Simulation summary

PET-MAD-S 1.6 (machine-learned potential) run on ZrSiO4 [P2/c] finished: volume of the unit cell = 134.1 Å³, number of formula units Z = 2, volume per atom = 11.18 Å³